Computed values

compound, symmetry, method, "softest optical mode frequency at the Γ point (r2SCAN, negative for an unstable mode) [cm^-1]", r2SCAN maximum zone-center phonon frequency without the nonanalytic correction [cm^-1], lowest wavenumber of the cell-doubling phonons calculated with r2SCAN (negative if imaginary) [cm^-1], "wavenumber of the largest imaginary mode at the r²SCAN level (written as negative, 0 if absent) [cm^-1]", maximum phonon energy ħω_max (r²SCAN) [cm^-1], mean phonon wavenumber at the r²SCAN level [cm^-1]
MgN4Re2, P63/mmc, "r²SCAN, harmonic", 21, 890, 14, 0, 890, 463
HfGeC6, P63mc, "r²SCAN, harmonic", 50, 1986, 19, 0, 1990, 494
Pb15MgTe16, Im-3m, "r²SCAN, harmonic", 12, 128, 18, 0, 139, 66
CaLiO6SbSi, P42/n, "r²SCAN, harmonic", 112, 827, 99, 0, 858, 415
AsHf6N12Zr7, P-6m2, "r²SCAN, harmonic", 36, 583, 18, 0, 583, 332